Computed values

N on O's site in CaWO4 in I41/a was studied in r²SCAN with HSE06 band edges, where its charge-state transition level (0/-) referenced to the VBM equals 2.29 eV and its charge-state transition level (0/-) under the CBM equals 3.40 eV.
Within DFT-HSE06, Mg<sub>2</sub>ScWS<sub>5</sub>O in P1, triclinic is found to have a mean density of states in a window of roughly ±0.4 eV centred on E<sub>F</sub> of 0.213 states/eV per atom and an E<sub>mix</sub> (ref. Mg<sub>2</sub>ScWO<sub>6</sub> and Mg<sub>2</sub>ScWS<sub>6</sub>, both R3) of 36.62 meV/atom.
Y<sub>3</sub>Au<sub>3</sub>Al<sub>8</sub> in C2/m, monoclinic was studied in DFT-r2SCAN, where its L* value equals 80, its a* (CIELAB colour) equals -1, its CIELAB b* (+ yellow, − blue) equals 1 and its CIELAB chroma C* equals 1.
Within DFT-r2SCAN, Ti2NbSi6 in C222 is found to have a wavelength at the reflectance minimum of 660 nm and a reflectivity at the dip of 46 %.
Ca(H<sub>2</sub>SO<sub>4</sub>)<sub>2</sub>(HSO<sub>4</sub>)<sub>2</sub> in P-1, triclinic was studied in r²SCAN+rVV10, where its ω<sub>max</sub> equals 3258 cm-1, its zone-center wavenumber ν<sub>LO</sub> of the highest longitudinal mode equals 3258 cm-1, its centroid of the phonon DOS equals 765 cm-1, its Debye temperature from the mean phonon frequency equals 1467 K, its largest phonon band gap equals 1298 cm-1 and its vibrational energy at 0 K equals 142.2 meV/atom.
AgInGeSe<sub>4</sub> in I-4, tetragonal was studied in r²SCAN with spin–orbit coupling, where its undoped electrical conductivity over relaxation time along the a axis at 900 K equals 0.0015 ×10¹⁸ per Ω m s and its intrinsic c-axis conductivity normalised by the relaxation time τ at 900 K equals 0.00092 ×10¹⁸ per Ω m s.
Within r²SCAN with spin–orbit coupling, SrTeO4 in C2/c is found to have a valence-band spin splitting of 0.00 meV, a valence-band spin-splitting strength α<sub>v</sub> of 0.00 eV Å, a magnitude of the conduction-band spin splitting of 0.00 meV and a CB spin-splitting coefficient α of 0.00 eV Å.
MnPd<sub>4</sub>Pt in C2/m, monoclinic was studied in DFT-PBEsol (remark: not the ground state), where its mean density of states in a window of roughly ±0.4 eV centred on E<sub>F</sub> equals 1.117 states/eV per atom, its near-E<sub>F</sub> spin polarization equals 22.01 %, its Voigt–Reuss–Hill shear modulus equals 65.33 GPa, its isotropic Young's modulus in the Voigt–Reuss–Hill (VRH) scheme equals 176.7 GPa, its highest Γ-point phonon frequency of the simulation cell equals 230.7 cm-1 and its max. atomic spin moment m<sub>s</sub> equals 3.939 μB.
CuAsO<sub>2</sub> in C2, monoclinic was studied in DFT-r2SCAN, where its electron band mass equals 1.80 m0.
Within DFT-r2SCAN, Be3Zn4S5Se2 in R3m (+2.25% shear strain between [1-100] and [0001]) is found to have an electron band mass of 0.27 m0.
Within SevenNet-l3i5 (machine-learned potential), Lu2InSn3O6 in C2/m (-3% biaxial strain in the (010) plane) is found to have an E(ε) − E(0) of 21.98 meV/atom and a mean in-plane stress σ<sub>∥</sub> (positive = tensile) of -7.545 GPa.
Within DFT-r2SCAN, MgIn<sub>2</sub>F<sub>8</sub> in C2/m, monoclinic (at a temperature of 300 K) is found to have a median group velocity of heat-carrying phonons along the direction of lowest thermal conductivity of 1.6 km s⁻¹ and a median lifetime of heat-carrying phonons along the direction of lowest thermal conductivity of 4.2 ps.